First-principles data

Within PET-OMAD-S (machine-learned potential), KNa<sub>3</sub>Cl<sub>4</sub> (Pm-3m) is found to have a conventional cell volume of 197.0 Å³ and a number of formula units Z of 1.

Within r²SCAN, WNb6 (C2/m) is found to have a conventional cell volume of 246.7 Å³ and a number of formula units Z of 2.

Within GGA-PBEsol, MoC (F-43m) is found to have a conventional cell volume (Z = 4) of 99.89 Å³ and a volume per atom of 12.49 Å³.

Within r2SCAN+rVV10, CdIn<sub>2</sub>Te<sub>3</sub>Se (P1) is found to have a conventional cell volume (Z = 1) of 235.4 Å³ and a volume per atom of 33.63 Å³.

La<sub>2</sub>AsSe (R-3m) was studied in GGA-PBEsol, where its conventional cell volume (hexagonal axes) equals 335.2 Å³, its number of atoms in the cell equals 12 and its volume per atom equals 27.94 Å³.

Within r²SCAN, NiAl(BO3)(CO3) (R-3) is found to have a conventional cell volume (hexagonal axes, Z = 6) of 513.6 Å³.

Tm(NO<sub>3</sub>)<sub>3</sub> (P2<sub>1</sub>/c) was studied in r2SCAN+rVV10, where its conventional cell volume equals 611.0 Å³, its number of atoms in the cell equals 52 and its volume per atom equals 11.75 Å³.

Within r2SCAN+rVV10, Sc<sub>6</sub>Sb<sub>5</sub>Te (C2/m) is found to have a conventional cell volume (Z = 2) of 603.1 Å³.

Within r2SCAN+D3(BJ), MgSiN<sub>2</sub> (P3m1) is found to have a conventional cell volume (Z = 1) of 42.94 Å³.

ZrSnS4 (Cm) was studied in r2SCAN+D3(BJ), where its conventional cell volume (Z = 2) equals 276.2 Å³.

BaPdSn<sub>3</sub> (I4mm) was studied in r²SCAN, where its conventional cell volume (10 atoms) equals 273.1 Å³.

Ca3LuTi4O12 (Pm) was studied in r2SCAN+U, where its conventional cell volume equals 223.2 Å³, its number of atoms in the cell equals 20 and its volume per atom equals 11.16 Å³.

MnFeCo4Ni4 (Pmm2) was studied in HSE (remark: doubtful: it relaxed to a cell whose proportions differ from the given one's by over 8%), where its conventional cell volume (Z = 1) equals 120.1 Å³.

Cd<sub>2</sub>FeI<sub>6</sub> (P-31m) was studied in r2SCAN+rVV10, where its conventional cell volume (9 atoms) equals 311.1 Å³.

Na3FeF6 (P21/c) was studied in GGA-PBE, where its conventional cell volume (20 atoms) equals 263.4 Å³.

TiFe<sub>2</sub>Cd (P4/mmm) was studied in r²SCAN (remark: doubtful), where its conventional cell volume equals 60.54 Å³, its number of formula units Z equals 1 and its volume per atom equals 15.13 Å³.

Within r2SCAN+rVV10, NaYOsH<sub>6</sub> (F-43m) is found to have a conventional cell volume of 343.1 Å³, a number of atoms in the cell of 36 and a volume per atom of 9.530 Å³.

WNbCN (Pmma) was studied in PET-OMat-S (machine-learned potential), where its conventional cell volume equals 85.68 Å³, its number of formula units Z equals 2 and its volume per atom equals 10.71 Å³.

Within GGA-PBEsol, B2 MnRh is found to have a conventional cell volume (Z = 1) of 26.67 Å³.

ScWC<sub>2</sub> (I4<sub>1</sub>/amd) was studied in r²SCAN, where its conventional cell volume (16 atoms) equals 175.4 Å³ and its volume per atom equals 10.96 Å³.

GeSi<sub>3</sub> (Cmcm) was studied in r²SCAN, where its conventional cell volume equals 331.1 Å³ and its number of formula units Z equals 4.

Within r2SCANh, La<sub>2</sub>YScO<sub>6</sub> (R3) is found to have a conventional cell volume (hexagonal axes) of 453.3 Å³, a number of formula units Z of 3 and a volume per atom of 15.11 Å³.

Hf<sub>2</sub>SnSiO<sub>8</sub> (Cmmm) was studied in GGA-PBE, where its conventional cell volume (24 atoms) equals 274.7 Å³.

Within HSE, BaCoO<sub>2</sub> (P3<sub>1</sub>21) is found to have a conventional cell volume of 201.1 Å³ and a number of atoms in the cell of 12.